Simulation summary

With r2SCAN, we obtain for the strontium bismuth oxide Sr4Bi2O9 (P2_1/c) a density-of-states mass of conduction electrons of 0.99 m0, a conduction band effective density of states N_c at 300 K of 2.5e+19 per cm³, an energy separation between the two lowest conduction bands of 0.00 eV, an effective mass of a hole (m*_h) of 28 m0, a hole DOS effective mass of 16 m0 and an effective DOS N_v (T = 300 K) of 1.6e+21 per cm³.